Compound  Space group  Method  Result
MnAlF5  Cmcm  r²SCAN+U  electron effective mass along [100] 0.61 mₑ; conduction-band effective mass along c 0.67 mₑ; electron effective mass along b 0.69 mₑ
Ca₄GeSiO₈  F4̄3m  DFT-HSE06  E_f -2.7 eV/atom
C2/m MnPS3(001) on R-3c CaCO3(0001)  -  r²SCAN+rVV10 with HSE06 band edges  VBO (MnPS₃ relative to CaCO₃) -0.0137 eV; CBO (MnPS₃ relative to CaCO₃) -4.16 eV
Ti₅Bi₄Sr₂O₁₈  Aea2  Meep, on r²SCAN with the gap of HSE06  flat-lens zone efficiency at λ = 532 nm 51.3 %